Simulation summary

Formula; Symmetry; System; Theory; Remark; net spin moment [Bohr magnetons per atom]
MgMn4O8; P-1; -; r2SCAN+U; -; 0.00
B1 AlN; -; -; HSE06+D3; -; 0.00
Ag2FeCuP2O8; P-4; +3% [001] uniaxial strain; r2SCAN+rVV10; -; 0.36
CuFeO3; R-3; -; r2SCAN+U; -; 0.60
Ti3SnO8; P2; -; hybrid DFT (HSE06); -; 0.00
HfSe3; P21/m; -; DFT (r2SCAN); -; 0.00
FeRh4; I4/mmm; -; HSEsol; not the ground state; 0.87
KNaPuCl6; Cm; +2% biaxial strain in the (001) plane; BEEF-vdW; -; 0.44
Sc3MgFe; Pmma; -; DFT (r2SCAN); -; 0.00
BaCaSn; Pnma; -; DFT (r2SCAN); -; 0.00
Ti2Se3S3; Pm; -; DFT (r2SCAN); -; 0.00
Al4O5; P-3; -; DFT (r2SCAN); -; 0.00
La2ScNi2PtC4; P21/c; -; DFT (r2SCAN); -; 0.00
TaNbCo4; P-3m1; -; PBEsol+SOC; -; 0.40
BeVS3; Cmc21; -; DFT (r2SCAN); the magnetic order is undecided; 0.20
Pb2CuUSe5; Cmc21; -; r2SCAN+rVV10; -; 0.00
Ac3ThBi4; R-3m; -; DFT (r2SCAN); -; 0.00
Ba2CrWNi2As4; C222; superlattice, 2/2 stacking; DFT (PBEsol); -; 0.24
CrOCl; Pmmn; -; r2SCAN+D4; -; 1.00
zinc-blende GaSb; F-43m; -; r2SCAN+rVV10; -; 0.00
TaPd; P4/nmm; -; DFT (r2SCAN); -; 0.00
Pd9Pb; P4/mmm; -; DFT (r2SCAN); the magnetic order is undecided; 0.19
LiYCo2Al2; Imm2; -; DFT (r2SCAN); -; 0.38
CoSiF6; R-3; -; r2SCAN+U; -; 0.00